crystal & space group & theory & imaginary part of the interband dielectric function at 3 eV & imaginary part of the interband dielectric function at 5 eV \\
\hline
Ag5Zn2Sn & Immm & DFT-r2SCAN & 6.5 & 3.6 \\
CaLaCuGa & F-43m & DFT-r2SCAN & 6.2 & 5.1 \\